{"compound": "Ca2Zr3O8", "space_group": "C2/m", "system": "(100) surface, ending in Ca over 2 O, from the bulk band edges", "method": "DFT-HSE06", "surface ionisation energy [eV]": 5.35}
{"compound": "AgAlSe₂", "space_group": "R-3m, no. 166", "system": "(11-20) slab, 3.7 Å thick film", "method": "DFT-HSE06", "surface ionisation energy [eV]": 6.57}
{"compound": "Sb₃AsS₆", "space_group": "P2₁/m, no. 11", "system": "nanosheet, 2 layers thick", "method": "HSEsol", "surface ionisation energy [eV]": 5.71}
{"compound": "delafossite KCeS₂", "system": "(10-11) slab, terminated by a half layer of K over S, from the bulk band edges", "method": "r2SCAN+rVV10", "surface ionisation energy [eV]": 2.84}
{"compound": "TmNiBi", "space_group": "F-43m, no. 216", "system": "(100) slab, terminated by TmBi over Ni, from the bulk band edges", "method": "DFT-HSE06", "remark": "4f levels left out", "surface ionisation energy [eV]": 3.37}
{"compound": "In₃Ga₂P₃Sb₂", "space_group": "Cm, no. 8", "system": "(010) slab, 8.4 Å thick film", "method": "HISS", "surface ionisation energy [eV]": 5.61}
{"compound": "PmAlO₃", "space_group": "R-3c, no. 167", "system": "(10-14) slab", "method": "DFT-r2SCAN", "remark": "4f levels left out", "surface ionisation energy [eV]": 6.67}
{"compound": "Ba₃CaRu₂O₉", "space_group": "P-3m1, no. 164", "system": "(01-11) slab, terminated by CaRu₂O₆ over O, from the bulk band edges", "method": "DFT-r2SCAN", "surface ionisation energy [eV]": 5.14}
{"compound": "CaYCuS₃", "space_group": "Cmcm, no. 63", "system": "(001) slab, terminated by a half layer of CaCuS over S, from the bulk band edges", "method": "DFT-HSE06", "surface ionisation energy [eV]": 5.52}
{"compound": "Sr₂CdO₃", "space_group": "P-3m1, no. 164", "system": "(10-10) slab, 9.2 Å thick film", "method": "DFT-r2SCAN", "surface ionisation energy [eV]": 4.11}
{"compound": "Ba2GdCl7", "space_group": "P21/c", "system": "(102) surface, ending in 2 Cl over Cl, from the bulk band edges", "method": "DFT-HSE06", "surface ionisation energy [eV]": 8.25}
{"compound": "BaLaAuTe₃", "space_group": "Cmcm, no. 63", "system": "(130) slab, terminated by Au over BaTe, from the bulk band edges", "method": "r2SCAN+rVV10", "surface ionisation energy [eV]": 4.15}
{"compound": "SrNiO₃", "space_group": "P6₃mc, no. 186", "system": "(11-20) slab, terminated by O over SrNiO, from the bulk band edges", "method": "r2SCAN+U", "surface ionisation energy [eV]": 6.43}
{"compound": "Rb₂LiGaF₆", "space_group": "R-3m, no. 166", "system": "(01-12) slab, terminated by Rb over F, from the bulk band edges", "method": "DFT-HSE06", "surface ionisation energy [eV]": 8.58}
{"compound": "Li2TaNbO4", "space_group": "Pmma", "system": "(100) surface", "method": "DFT-r2SCAN", "surface ionisation energy [eV]": 1.53}
{"compound": "AgInMo₂O₈", "space_group": "P-3m1, no. 164", "system": "(10-11) slab, terminated by a half layer of Ag over O, from the bulk band edges", "method": "DFT-r2SCAN", "surface ionisation energy [eV]": 7.43}
{"compound": "Sc2GeO5", "space_group": "C2/c", "system": "(001) surface, ending in half a plane of O over GeO, Sc, half a plane of O and O, from the bulk band edges", "method": "DFT-HSE06", "surface ionisation energy [eV]": 8.85}
{"compound": "AgSe", "space_group": "Pbca", "system": "(001) surface", "method": "DFT-r2SCAN", "surface ionisation energy [eV]": 4.96}
{"compound": "LiHF₂", "space_group": "R-3m, no. 166", "system": "(10-14) slab, terminated by F over LiH, from the bulk band edges", "method": "DFT-HSE06", "surface ionisation energy [eV]": 11.08}
{"compound": "VBr₃", "system": "nanosheet, using the VCl₃ cell parameters", "method": "DFT-r2SCAN", "ionisation energy [eV]": 6.03}
{"compound": "monoclinic TbO(OH)", "system": "(001) slab, terminated by O over H, from the bulk band edges", "method": "DFT-r2SCAN", "remark": "4f levels left out", "surface ionisation energy [eV]": 4.87}
{"compound": "C3H4KN7O", "space_group": "P21", "system": "(10-1) surface, ending in half a plane of H over CN2, from the bulk band edges", "method": "r2SCAN+rVV10", "surface ionisation energy [eV]": 6.37}
{"compound": "monoclinic Ga2S3", "space_group": "Cc", "system": "(010) surface, ending in Ga over GaS3, from the bulk band edges", "method": "DFT-HSE06", "surface ionisation energy [eV]": 6.67}
{"compound": "LaLuB₂O₆", "space_group": "P2₁/c, no. 14", "system": "(010) slab", "method": "DFT-r2SCAN", "surface ionisation energy [eV]": 6.18}